Calculated properties

At the DFT (r2SCAN) level, Er2ScNi2 [No. 139] shows a density of 8.33 g/cm³, an energy above competing phases of 56 meV/atom and a states at Fermi level of 0.84 per eV per atom.